Simulation summary

formula; space group; theory; magnetic moment [μB/formula unit]
F6 Ge1 O1 S2; P1; r2SCAN+D4; 0.00